## Zr3Ir6Fe2Co in C2/m
HSE06 hybrid DFT results
remark: doubtful: the cell isn't fully relaxed
volume per atom: 15.4 Å³/atom